DFT results

compound; symmetry; method; remark; result
AgWO2I2; I-4m2; r2SCAN+rVV10; -; volume 23.6 Å³ per atom
BeK4As2; No. 166; PBEsol; without LO-TO splitting; highest zone-center phonon frequency 778 cm⁻¹
GaDy3O6; No. 36; r2SCAN; 4f moments left out; net magnetic moment 0.00 μB per atom
LiHg2TaF8; C2/c; HSE06; -; calculated band gap 4.95 eV